[r²SCAN] orthorhombic Sr3In7Ga2 in Cmmm, no. 65: width of the hyperbolic region = 0.00 eV, average imaginary part of the interband relative permittivity (800–2500 nm) = 38
[r²SCAN] orthorhombic Cu3Al in Pmmm, no. 47: width of the hyperbolic region = 0.00 eV, average imaginary part of the interband relative permittivity (800–2500 nm) = 19
[r²SCAN] tetragonal Ba2Cu4InGe3 in P-4m2, no. 115: width of the hyperbolic region = 0.00 eV, average imaginary part of the interband relative permittivity (800–2500 nm) = 27
[r²SCAN] tetragonal CaMg4Ag5 in P4/mmm, no. 123: width of the hyperbolic region = 0.00 eV, average imaginary part of the interband relative permittivity (800–2500 nm) = 28
[r²SCAN] rhombohedral Sc4RhAu2Zn in R-3m, no. 166: width of the hyperbolic region = 0.00 eV, average imaginary part of the interband relative permittivity (800–2500 nm) = 25
[r²SCAN] tetragonal NbZnAl2 in P4/mmm, no. 123: width of the hyperbolic region = 0.00 eV, average imaginary part of the interband relative permittivity (800–2500 nm) = 20
[r²SCAN] monoclinic Au3Sn4 in C2/m, no. 12: width of the hyperbolic region = 0.00 eV, average imaginary part of the interband relative permittivity (800–2500 nm) = 58
[r²SCAN] C36 TiCr2 in P63/mmc: width of the hyperbolic region = 0.00 eV, average imaginary part of the interband relative permittivity (800–2500 nm) = 53
[r²SCAN] orthorhombic Sr5CaAu6 in Immm, no. 71: width of the hyperbolic region = 0.00 eV, average imaginary part of the interband relative permittivity (800–2500 nm) = 5.4
[r²SCAN] rhombohedral BiZrS2 in R-3m, no. 166: width of the hyperbolic region = 0.00 eV, average imaginary part of the interband relative permittivity (800–2500 nm) = 15
[r²SCAN] orthorhombic MgZn4Al in Immm, no. 71: width of the hyperbolic region = 0.00 eV, average imaginary part of the interband relative permittivity (800–2500 nm) = 38
[r²SCAN] tetragonal La8Zn in I4/mmm, no. 139: width of the hyperbolic region = 0.00 eV, average imaginary part of the interband relative permittivity (800–2500 nm) = 67
[r²SCAN] monoclinic Ta2Nb8Rh in C2/m, no. 12: width of the hyperbolic region = 0.00 eV, average imaginary part of the interband relative permittivity (800–2500 nm) = 59
[r²SCAN] TaNi2Pd in I4/mmm: width of the hyperbolic region = 0.00 eV, average imaginary part of the interband relative permittivity (800–2500 nm) = 16
[r²SCAN] RhAgIn2 in P4/mmm: width of the hyperbolic region = 0.00 eV, average imaginary part of the interband relative permittivity (800–2500 nm) = 34
[r²SCAN] Ta3CP in Cmcm: width of the hyperbolic region = 0.00 eV, average imaginary part of the interband relative permittivity (800–2500 nm) = 46
[r²SCAN] Cu2AlGeS4 in I-42m: width of the hyperbolic region = 0.47 eV, average imaginary part of the interband relative permittivity (800–2500 nm) = 2.1
[r²SCAN] SrCuSi in P63/mmc: width of the hyperbolic region = 0.78 eV, average imaginary part of the interband relative permittivity (800–2500 nm) = 17
[r²SCAN] hexagonal LaRh2Al3 in P6/mmm, no. 191: width of the hyperbolic region = 0.00 eV, average imaginary part of the interband relative permittivity (800–2500 nm) = 38
[r²SCAN] tetragonal ScNi9Zn2 in P4/mmm, no. 123: width of the hyperbolic region = 0.00 eV, average imaginary part of the interband relative permittivity (800–2500 nm) = 52
[r²SCAN] orthorhombic ordered NbW1.5Mo0.5 in Cmmm, no. 65: width of the hyperbolic region = 0.00 eV, average imaginary part of the interband relative permittivity (800–2500 nm) = 30
[r²SCAN] tetragonal YCoBC in P4/nmm, no. 129: width of the hyperbolic region = 0.00 eV, average imaginary part of the interband relative permittivity (800–2500 nm) = 27
[r2SCAN+rVV10] monoclinic Sn6SbAs2Te3 in C2/m, no. 12: width of the hyperbolic region = 0.00 eV, average imaginary part of the interband relative permittivity (800–2500 nm) = 29
[r2SCAN+U] tetragonal Ca2NiCoO6 in I4/m, no. 87: width of the hyperbolic region = 0.00 eV, average imaginary part of the interband relative permittivity (800–2500 nm) = 16
[r²SCAN] rhombohedral V2RuN in R3m, no. 160: width of the hyperbolic region = 0.00 eV, average imaginary part of the interband relative permittivity (800–2500 nm) = 57
[r²SCAN] monoclinic La5Cu2Zn5 in C2/m, no. 12: width of the hyperbolic region = 0.00 eV, average imaginary part of the interband relative permittivity (800–2500 nm) = 50
[r²SCAN] orthorhombic CoAl4 in Cmmm, no. 65: width of the hyperbolic region = 0.00 eV, average imaginary part of the interband relative permittivity (800–2500 nm) = 28
[r²SCAN] orthorhombic Mg3GaSn2 in Cmmm, no. 65: width of the hyperbolic region = 0.00 eV, average imaginary part of the interband relative permittivity (800–2500 nm) = 49
[r²SCAN] Mg8Ga2Ge in C2/m: width of the hyperbolic region = 0.00 eV, average imaginary part of the interband relative permittivity (800–2500 nm) = 40
[r²SCAN] hexagonal Ba2Au3Zn6 in P-62m, no. 189: width of the hyperbolic region = 0.00 eV, average imaginary part of the interband relative permittivity (800–2500 nm) = 45
[r²SCAN] NbNi6Ga in P-6m2: width of the hyperbolic region = 0.00 eV, average imaginary part of the interband relative permittivity (800–2500 nm) = 55
[r²SCAN] orthorhombic Hf4PdC2 in Cmcm, no. 63: width of the hyperbolic region = 0.00 eV, average imaginary part of the interband relative permittivity (800–2500 nm) = 32